Computed values

Within r2SCAN+rVV10, orthorhombic Cs2MnSe4Ti (space group Fddd) is found to have an average Cs vibrational frequency ωav of 51 1/cm, an average Mn vibrational frequency ωav of 175 1/cm, an average Ti vibrational frequency ωav of 280 1/cm and an average Se vibrational frequency ωav of 123 1/cm.
HfMoO4 (space group P21/c) was studied in r2SCAN+rVV10, where its calculated band gap Eg equals 0.00 eV.